Calculated properties

Formula & Space group & Functional & Atomic volume [A^3/atom] \\
\hline
Ca2MgInN & P4/mmm & r2SCAN meta-GGA & 21.4 \\
La5Bi4Sb & Immm & r2SCAN meta-GGA & 36.6 \\